{"formula": "potassium lanthanum bismuth sulfide K3La2BiS6", "sg": "C2/m, No. 12", "xc": "r2SCAN shifted to the HSE06 gap + spin-orbit coupling", "direct absorption onset at α = 1 μm⁻¹ [eV]": 3.23, "calculated absorption onset energy minus bandgap [eV]": 0.04, "direct absorption onset at α = 10 μm⁻¹ [eV]": 3.23, "α at 589 nm (direct transitions only) [per μm]": 0.00, "ideal solar cell efficiency η (thickness L = 0.5 μm, direct absorption) [%]": 2.6}